With r2SCAN+rVV10, we obtain for triclinic CsF$_{14}$NO$_{2}$W$_{2}$ in P$\bar{1}$, No. 2 a unit cell volume (20 atoms) of 286.8 Å³.
Calculations on orthorhombic Na$_{2}$O$_{5}$Si$_{2}$ in Aem2, No. 39 with r2SCAN yield a unit cell volume (36 atoms) of 508.0 Å³ and a volume per atom of 14.11 Å³.